Simulation summary

Sr2CrNbO6 in Fm-3m
functional: r²SCAN+U
unit cell volume: 490.8 Å³
number of atoms in the cell: 40